Computed values

| Formula | Symmetry | System | Theory | Remark | Result |
|---|---|---|---|---|---|
| Sr3Al2N4 | Pnna, #52 | hole carriers | r²SCAN + SOC | - | Seebeck coefficient α for a doping density of 1e+18/cm³ at room temperature 716 μV K⁻¹; Seebeck coefficient α for a doping density of 1e+19/cm³ at room temperature 517 μV K⁻¹; Seebeck coefficient α for a doping density of 1e+20/cm³ at room temperature 319 μV K⁻¹; Seebeck coefficient α for a doping density of 1e+21/cm³ at room temperature 124 μV K⁻¹ |
| NaH2AsO4·H2O | P21/m | electrons | r²SCAN + SOC | - | Seebeck coefficient α for a doping density of 1e+18/cm³ at room temperature -418 μV K⁻¹; Seebeck coefficient α for a doping density of 1e+19/cm³ at room temperature -226 μV K⁻¹; Seebeck coefficient α for a doping density of 1e+20/cm³ at room temperature -76 μV K⁻¹ |
| TeSe2 | C2, #5 | hole carriers | r²SCAN + SOC | The undoped crystal's own electrons and holes change the coefficient by 10 μV/K or more up to 10¹⁹ per cm³ at 900 K, and the second set's often at heavier doping and lower temperature too. Those values hang on the gap, and on giving electrons and holes the same relaxation time. r2SCAN usually makes a gap too narrow. HSE06 gives these bands a gap of 1.05 eV | Seebeck coefficient α for a doping density of 1e+18/cm³ at room temperature 519 μV K⁻¹; Seebeck coefficient α for a doping density of 1e+19/cm³ at room temperature 327 μV K⁻¹; Seebeck coefficient α for a doping density of 1e+20/cm³ at room temperature 169 μV K⁻¹; Seebeck coefficient α for a doping density of 1e+21/cm³ at room temperature 53 μV K⁻¹ |
| Na2Ti3O7-type Li2Ti3O7 | - | n-type carriers | HSE06 + SOC | - | Seebeck coefficient α for a doping density of 1e+18/cm³ at room temperature -663 μV K⁻¹; Seebeck coefficient α for a doping density of 1e+19/cm³ at room temperature -464 μV K⁻¹; Seebeck coefficient α for a doping density of 1e+20/cm³ at room temperature -266 μV K⁻¹; Seebeck coefficient α for a doping density of 1e+21/cm³ at room temperature -84 μV K⁻¹ |
| CsCdAuS2 | Cmme, #67 | n-type carriers | r²SCAN + SOC | - | Seebeck coefficient α for a doping density of 1e+18/cm³ at room temperature -469 μV K⁻¹; Seebeck coefficient α for a doping density of 1e+19/cm³ at room temperature -276 μV K⁻¹; Seebeck coefficient α for a doping density of 1e+20/cm³ at room temperature -109 μV K⁻¹; Seebeck coefficient α for a doping density of 1e+21/cm³ at room temperature -28 μV K⁻¹ |
| Sr2GeF8 | C2/m, #12 | hole carriers | r²SCAN + SOC | - | Seebeck coefficient α for a doping density of 1e+18/cm³ at room temperature 735 μV K⁻¹; Seebeck coefficient α for a doping density of 1e+19/cm³ at room temperature 536 μV K⁻¹; Seebeck coefficient α for a doping density of 1e+20/cm³ at room temperature 337 μV K⁻¹; Seebeck coefficient α for a doping density of 1e+21/cm³ at room temperature 125 μV K⁻¹ |
| HfS2 | P21/m, #11 | n-type carriers | HSE06 + SOC | - | Seebeck coefficient α for a doping density of 1e+18/cm³ at room temperature -425 μV K⁻¹; Seebeck coefficient α for a doping density of 1e+19/cm³ at room temperature -233 μV K⁻¹; Seebeck coefficient α for a doping density of 1e+20/cm³ at room temperature -79 μV K⁻¹; Seebeck coefficient α for a doping density of 1e+21/cm³ at room temperature -50 μV K⁻¹ |
| Sn5SeS4 | C2/m, #12 | hole carriers | r²SCAN + SOC | The undoped crystal's own electrons and holes change the coefficient by 10 μV/K or more up to 10¹⁹ per cm³ at 300 K, up to 10²⁰ at 600 K and up to 10²⁰ at 900 K, and the second set's often at heavier doping and lower temperature too. Those values, of which some even have their sign reversed, hang on the gap, and on giving electrons and holes the same relaxation time. r2SCAN usually makes a gap too narrow. HSE06 gives these bands a gap of 0.13 eV | Seebeck coefficient α for a doping density of 1e+18/cm³ at room temperature 77 μV K⁻¹; Seebeck coefficient α for a doping density of 1e+19/cm³ at room temperature 246 μV K⁻¹; Seebeck coefficient α for a doping density of 1e+20/cm³ at room temperature 87 μV K⁻¹; Seebeck coefficient α for a doping density of 1e+21/cm³ at room temperature 36 μV K⁻¹ |
| half-Heusler ThNiSn | - | hole carriers | r²SCAN + SOC | The undoped crystal's own electrons and holes change the coefficient by 10 μV/K or more up to 10¹⁹ per cm³ at 300 K, up to 10²⁰ at 600 K and up to 10²⁰ at 900 K, and the second set's often at heavier doping and lower temperature too. Those values, of which some even have their sign reversed, hang on the gap, and on giving electrons and holes the same relaxation time. HSE06 gives these bands a gap of 0.20 eV | Seebeck coefficient α for a doping density of 1e+18/cm³ at room temperature 89 μV K⁻¹; Seebeck coefficient α for a doping density of 1e+19/cm³ at room temperature 243 μV K⁻¹; Seebeck coefficient α for a doping density of 1e+20/cm³ at room temperature 123 μV K⁻¹; Seebeck coefficient α for a doping density of 1e+21/cm³ at room temperature 53 μV K⁻¹ |
| AuSiAs | C2, #5 | n-type carriers | HSE06 + SOC | - | Seebeck coefficient α for a doping density of 1e+18/cm³ at room temperature -478 μV K⁻¹; Seebeck coefficient α for a doping density of 1e+19/cm³ at room temperature -294 μV K⁻¹; Seebeck coefficient α for a doping density of 1e+20/cm³ at room temperature -146 μV K⁻¹; Seebeck coefficient α for a doping density of 1e+21/cm³ at room temperature -44 μV K⁻¹ |
| Ba2CaSi4B2O14 | I-42m | holes | r²SCAN + SOC | The holes are so heavy that they may hop rather than move in bands, which the calculation assumes | Seebeck coefficient α for a doping density of 1e+18/cm³ at room temperature 778 μV K⁻¹; Seebeck coefficient α for a doping density of 1e+19/cm³ at room temperature 580 μV K⁻¹; Seebeck coefficient α for a doping density of 1e+20/cm³ at room temperature 382 μV K⁻¹; Seebeck coefficient α for a doping density of 1e+21/cm³ at room temperature 194 μV K⁻¹ |
| Y6SeO12 | R-3, #148 | hole carriers | HSE06 + SOC | - | Seebeck coefficient α for a doping density of 1e+18/cm³ at room temperature 757 μV K⁻¹; Seebeck coefficient α for a doping density of 1e+19/cm³ at room temperature 559 μV K⁻¹; Seebeck coefficient α for a doping density of 1e+20/cm³ at room temperature 361 μV K⁻¹; Seebeck coefficient α for a doping density of 1e+21/cm³ at room temperature 169 μV K⁻¹ |